First-principles data

At the DFT-r2SCAN level, orthorhombic CaLuO(BO₃) (No. 62) (remark: without LO-TO splitting) shows a highest Γ-point phonon frequency of 1354 cm^-1.

At the DFT-r2SCAN level, orthorhombic Al₄As₃Sb (No. 25) (at 6 GPa) (remark: without LO-TO splitting) shows a highest Γ-point phonon frequency of 408 cm^-1.

At the an estimate of the branch point (r²SCAN+rVV10) level, Mg4HgAl2Te8 (I-4m2) shows a branch-point energy relative to the valence band maximum of 1.09 eV.

According to DFT-r2SCAN, orthorhombic Mn₂Zn₆Ga (No. 69) has a 3d-projected electron count per Mn site in the occupied bands of 5.8, a Mn 3d-band center vs. EF (occupied states) of -2.70 eV, a 3d-projected electron count per Zn site in the occupied bands of 10, a Zn 3d-band center vs. EF (occupied states) of -7.80 eV, a 4s-projected electron count per Ga site in the occupied bands of 1.5 and a Ga 4s-band center vs. EF (occupied states) of -7.08 eV.

At the optB86b-vdW level, trigonal Mo₂SiSe₂S₄ (No. 164) shows a net magnetic moment μ of 0.00 μ_B/atom.

At the DFT-HSE06 level, hexagonal LiVTe₂ (No. 194) (+1% biaxial strain in the (0001) plane) shows a calculated band gap of 0.53 eV.

At the r²SCAN+rVV10 level, Pd₁₆S₇(110) on an Au(110) substrate, coincidence cell 3 shows an ideal work of separation of 2.47 J m-2 and a shortest interatomic distance across the interface of 2.58 Å.

According to r²SCAN+rVV10, Zr₅Te₄(100) on a GeSe(001) substrate has a shortest interatomic distance across the interface of 2.96 Å and an interfacial dipole of -0.61 eV.

According to r²SCAN with HSE06 band edges, a N(Ga) center in monoclinic ScGa₇N₈ (No. 8) (site 4b at 0.34 0.25 0.17) (remark: further charges may be stable) has a zero-phonon line for electron capture in charge state +1 of 1.71 eV, a Franck-Condon shift dFC for capture of an electron by a center of charge +1 of 1.28 eV, a mean phonon energy of the q → q − 1 electron-capture transition with q = +1 of 38 meV, a lower bound on the HR factor for electron capture at charge +1 of 34.0 and a classical barrier for nonradiative electron capture in the +1 charge state of 0.04 eV.

At the r²SCAN+U level, FeIn2TeO8 (Cmmm) (at 300 K) shows a phonon thermal conductivity along the a axis of 14 W/(m·K), a lattice thermal conductivity along [010] of 8.4 W/(m·K) and a κL along c of 12 W/(m·K).

According to DFT-r2SCAN, the BeCu/AlN(0001) interface has an interface energy of 1.77 J m-2.

At the DFT-HSE06 level, the (110) surface of Ga2GeSe (I-42d) (6.1 Å film) shows a mean NN distance of 2.474 Å, a film thickness t from the outermost nuclear positions of 5.278 Å and a closest atom–atom distance of 2.436 Å.

At the r²SCAN with HSE06 band edges level, the Y₃Si₅/AlN(0001) interface (remark: this method failed its lab check) shows an electron barrier height of 2.64 eV and a hole barrier height of 2.97 eV.

According to MACE-MPA-0 (machine-learned potential), orthorhombic AlB₂P₂As (No. 44) has a Hill shear modulus of 51.13 GPa, a modulus of elasticity (Hill average) of 130.3 GPa, a Poisson's ratio (Voigt–Reuss–Hill average) of 0.274, an empirically estimated Vickers hardness of 7.721 GPa, a speed of sound (longitudinal, polycrystalline) of 6.923 km s⁻¹ and a speed of sound (shear waves, polycrystal) of 3.861 km s⁻¹.

According to r²SCAN+rVV10 with HSE06 band edges, a Eu(Ag) center in tetragonal Ag₂MgSiTe₄ (No. 121) (remark: further charges may be stable) has a number of unpaired electrons (q = +1) of 7 and a number of unpaired electrons (q = 0) of 8.

At the DFT-r2SCAN level, cubic HfFe₅ (No. 216) (+2.4% uniaxial strain along [110]) shows a volume per atom of 13.5 Å³/atom.

According to r²SCAN+rVV10, triclinic BaAu₂SiSe₃S (No. 1) has a highest phonon frequency ω_max of 497 cm^-1, a highest zone-centre LO frequency of 497 cm^-1, a phonon band centre of 160 cm^-1, a Debye temperature from the mean phonon frequency of 307 K, a maximum phonon gap of 77 cm^-1 and a zero-point energy (ZPE) of 29.8 meV atom⁻¹.

According to DFT-HSE06, monoclinic Cd₂Br₃Cl (No. 6) has a calculated direct gap Eg^dir of 4.12 eV, a calculated band-gap energy (incl. SOC) of 3.96 eV and a calculated minimum vertical band gap in the presence of SOC of 3.97 eV.

At the DFT-r2SCAN level, YCoAl3 (Pnma) shows a formation energy of -0.51 eV/atom.

According to r²SCAN+U, monoclinic AgMgNiF₆ (No. 15) has a formation energy of -2.46 eV/atom.

At the r²SCAN+D3(BJ)-ATM level, alpha-AuO₂F₆ (at 3 GPa) shows a net magnetic moment μ of 0.11 μ_B/atom.

At the DFT-r2SCAN level, hexagonal K₂RhO₃ (No. 193) shows an average atomic basin volume of potassium from Bader analysis of 16.8 Å³, an average atomic basin volume of rhodium from Bader analysis of 12.3 Å³ and an average atomic basin volume of oxygen from Bader analysis of 13.6 Å³.

According to r²SCAN+rVV10, Cs3PCl7 (P4/mbm) has a 5p-projected electron count per Cs site in the occupied bands of 6.0, a normalized first moment of the occupied Cs 5p projected density of states about the VBM of -7.41 eV, a 3p-projected electron count per P site in the occupied bands of 2.4, a 3p-projected electron count per Cl site in the occupied bands of 5.5 and a normalized first moment of the occupied Cl 3p projected density of states about the VBM of -2.73 eV.

At the PET-OMAD-S (machine-learned potential) level, half-Heusler TiIrSb shows a lowest optical phonon frequency at Γ (imaginary shown as negative) of 181.1 cm^-1, a directionally averaged lattice thermal conductivity κL at 300 K of 17.25 W/(m·K) and an average κL at 300 K (isotopically pure) of 17.50 W/(m·K).